DFT results

r2SCAN with HSE06 band edges run on Na2LuMoO4(PO4) [Ibca], Zr on Lu's site (remark: further charges may be stable) finished: unpaired electron number in the q = +1 state = 0.00, unpaired electron number in the q = 0 state = 1
hybrid DFT (HSE06) run on Nb2NiTe5 [No. 63] finished: calculated band gap Eg = 0.0 eV
r2SCAN+rVV10 run on K3PaS6Sr2 [No. 12] finished: V/N = 28 Å³/atom
r2SCAN+rVV10 run on InS3Sc [No. 36] finished: √⟨u_a²⟩ of S at 298 K = 0.101 angstrom, rms displacement of S along the b axis at 298 K = 0.115 angstrom, S c-axis RMS displacement at 298 K = 0.103 angstrom
r2SCAN+U run on KVF4 [Pna21] finished: net spin moment = 0.0 Bohr magnetons per atom
r2SCAN+SOC run on CsCaScBr6 [P312] finished: hole-band spin splitting = 0.00 meV, SOC-induced conduction-band spin splitting = 17 meV
r2SCAN+rVV10 run on Br5Cl2Pb2Rb3 [No. 139] finished: energy above hull (E_hull) = 87 meV per atom, E_coh per atom = 3.12 eV atom⁻¹, density = 3.95 g/cm3, energy of formation including the spin-orbit interaction = -1.514 eV atom⁻¹
RPA@r2SCAN run on In3LaSc2 [No. 123] (remark: doubtful: it includes the strain energy of another functional's geometry) finished: formation enthalpy = -0.5 eV atom⁻¹
DFT-PBEsol run on BeCdSe2 [No. 115] finished: calculated band gap Eg = 1.5 eV
DFT (r2SCAN) run on Ca3Cu2FeO6 [No. 12] finished: density of electronic states g(E) within roughly 0.4 eV on either side of the Fermi level = 0.138 states/eV per atom, spin polarization around the Fermi energy = -13.78 %, highest zone-center phonon frequency of the computed cell = 606.3 cm-1, highest spin moment of any atom = 2.797 μ_B, alloy formation enthalpy from the P4/mmm parent compounds CaCuO2 and CaFeO2 = -35.51 meV per atom
optB88-vdW run on In3BN3P [P3m1], +2% biaxial strain in the (11-20) plane finished: strain energy per atom = 9.538 meV per atom, half-trace of the in-plane stress tensor (compression negative) = 4.843 GPa
DFT (r2SCAN) run on HfGeI6 [R3] finished: formation enthalpy = -0.8 eV atom⁻¹
DFT (r2SCAN) run on BaGePt3Sb [No. 63] finished: average Bader volume of Ba = 28.5 Å^3, average Bader volume of Pt = 28.1 Å^3, average Bader volume of Ge = 15.1 Å^3, average Bader volume of Sb = 22.5 Å^3
DFT (r2SCAN) run on AuPt3Sr4 [No. 25] finished: V/N = 27 Å³/atom
TASK run on GaAl4Sb5 [I-4] finished: calculated band gap Eg = 1.9 eV [measured: Al0.8Ga0.2Sb (alloy, F-43m): band gap = 1.49 eV (300 K, cast ingot, p-type 8.6e17 to 2.8e18 cm-3, optical)]
hybrid DFT (HSE06) run on C3Si2Zr [No. 25], neutral Zr_i, calculated in a cell of 24 atoms finished: calculated widest band gap in the vicinity of the Fermi level = 0.249 eV, calculated highest occupied to lowest unoccupied eigenvalue gap = 0.249 eV
DFT (r2SCAN) run on AlMn2Pd2Zn [No. 123] finished: max. atomic moment = 4.02 μ_B, volume magnetization μ0M = 1.13 T, abs((N_↑ − N_↓)/(N_↑ + N_↓)) at EF = 11 %, energetic preference for ferromagnetism over the lowest-lying alternative ordering = 9 meV per magnetic atom
r2SCAN+rVV10 run on B3 MgO finished: net spin moment = 0.0 Bohr magnetons per atom
r2SCAN+U run on FeMoO7V [No. 2], temperature: 300 K finished: percentage ratio of third-order to harmonic forces under classical thermal sampling = 15
r2SCAN+U run on B16Co7O32Sr [No. 5] finished: net spin moment = 0.1 Bohr magnetons per atom
hybrid DFT (HSE06) run on Ag3CuO2 [No. 166] finished: calculated direct band gap = 1.27 eV, bandgap calculated with spin–orbit coupling (SOC) = 1.24 eV
r2SCAN+rVV10 run on a-Ta0.64Mg0.36O1.96 (remark: a learned potential made the glass) finished: isochoric specific heat capacity from harmonic phonons at 100 K = 0.143 kJ/(kg K), isochoric specific heat capacity from harmonic phonons at 150 K = 0.217 kJ/(kg K), isochoric specific heat capacity from harmonic phonons at 200 K = 0.274 kJ/(kg K), isochoric specific heat capacity from harmonic phonons at 250 K = 0.317 kJ/(kg K), isochoric specific heat capacity from harmonic phonons at 300 K = 0.349 kJ/(kg K), isochoric specific heat capacity from harmonic phonons at 400 K = 0.391 kJ/(kg K)
r2SCAN+rVV10 run on BiCaLaO6Sr [No. 7] finished: net spin moment = 0.0 Bohr magnetons per atom
r2SCAN+rVV10 run on SrHgPaBr6 [P-31c] finished: Pa magnetic moment = 0.97 μ_B